Calculated properties

Crystal  Space group  Method  Result
ScTi2Pd2In3  No. 38  r2SCAN  magnetic transition temperature from mean-field theory (MFT) 211 K; T_CW 147 K
CaCu3Ir4O12  No. 204  r2SCAN  magnetic transition temperature from mean-field theory (MFT) 129 K; T_CW 66 K; spin-wave bandwidth 296 meV
VIrP  No. 62  r2SCAN  magnetic transition temperature from mean-field theory (MFT) 943 K; T_CW -774 K; spin-wave bandwidth 288 meV
SrMg14VO16  Pmmm  r2SCAN  magnetic transition temperature from mean-field theory (MFT) 146 K; T_CW -145 K; spin-wave bandwidth 26 meV; maximum magnon velocity 17 km s⁻¹
Zr3FeZn2  No. 65  r2SCAN  magnetic transition temperature from mean-field theory (MFT) 650 K; T_CW 650 K
ScMg4Ag  No. 123  r2SCAN  magnetic transition temperature from mean-field theory (MFT) 203 K
Rb2NiCrS4  No. 70  r2SCAN  magnetic transition temperature from mean-field theory (MFT) 226 K; T_CW -458 K; spin-wave bandwidth 252 meV
NaFe(SeO4)2  No. 12  r2SCAN+U  magnetic transition temperature from mean-field theory (MFT) 33 K; T_CW -31 K; spin-wave bandwidth 3.4 meV; maximum magnon velocity 2.8 km s⁻¹
Cr2SbS2  No. 11  r2SCAN  magnetic transition temperature from mean-field theory (MFT) 576 K; T_CW -340 K; spin-wave bandwidth 103 meV; maximum magnon velocity 25 km s⁻¹
Sr3CoIrO6  No. 15  r2SCAN+U  magnetic transition temperature from mean-field theory (MFT) 107 K; T_CW 77 K
LaCoIn  No. 62  r2SCAN  magnetic transition temperature from mean-field theory (MFT) 305 K; spin-wave bandwidth 219 meV; maximum magnon velocity 50 km s⁻¹
FrFe2Cl8  No. 12  r2SCAN  magnetic transition temperature from mean-field theory (MFT) 194 K; T_CW 147 K; spin-wave bandwidth 42 meV; maximum magnon velocity 7.4 km s⁻¹